DFT results

PbBiTe3 (space group R-3), (20-25) surface | r²SCAN+rVV10 (remark: perhaps lowered by a distortion) | surface energy: 0.18 J/m2
(112)-oriented tetragonal Ca$_{5}$GeSi$_{2}$ surface (space group I4/mcm) | GGA-PBEsol | surface energy: 0.78 J/m2
(110)-oriented tetragonal Cu$_{12}$ZnAl$_{2}$GeS$_{16}$ surface (space group I$\bar{4}$2m) | r²SCAN | surface energy: 0.58 J/m2
(111) SmCu4Ag surface (space group F-43m) | r²SCAN | surface energy: 1.43 J/m2
AgGaS2 (space group P63/mmc), (11-21) surface | r²SCAN (remark: perhaps lowered by a distortion) | surface energy: 0.26 J/m2
(110)-oriented tetragonal Hf$_{4}$ZrC$_{5}$ surface (space group I4/mmm), t$_{film}$ = 4.6 Å | r²SCAN | surface energy: 1.91 J/m2
(130)-oriented pre-perovskite PTO surface | r²SCAN | surface energy: 0.50 J/m2
alpha-PbO2-type GeO2 (space group Pbcn), (001) surface | r²SCAN | surface energy: 1.53 J/m2
Ta4SnC2P (space group P-6m2), (11-20) surface, 4.9 Å film | HSE (remark: doubtful: it includes the strain energy of another functional's geometry) | surface energy: 2.39 J/m2
(103)-oriented tetragonal Ba$_{2}$Zn$_{3}$As$_{2}$O$_{2}$ surface (space group I4/mmm), terminated by half a layer of ZnO over BaZn | r²SCAN | surface energy: 0.68 J/m2
AlAsO4 (space group I-4), (100) surface | r²SCAN | surface energy: 1.01 J/m2
(10$\bar{1}$0)-oriented 413 MAX phase AlTi$_{4}$N$_{3}$ surface | GGA-PBEsol | surface energy: 2.01 J/m2
monoclinic aluminium selenide (Al$_{2}$Se$_{3}$) (space group Cc), (110) surface plane | r²SCAN (remark: may be polar) | surface energy: 0.52 J/m2
(001)-oriented tetragonal Sc$_{4}$NbP$_{5}$ surface (space group I4/mmm) | r²SCAN | surface energy: 0.79 J/m2
LaNi2PtB (space group Imma), (031) surface, no spin | r²SCAN | surface energy: 1.71 J/m2
(110)-oriented cubic MgZr$_{2}$O$_{2}$N$_{2}$ surface (space group F$\bar{4}$3m) | r²SCAN | surface energy: 1.39 J/m2